Computed values

VFePdNi (P2/m), on the lattice of MnFePdNi by WC → total magnetic moment per atom 0.60 Bohr magnetons per atom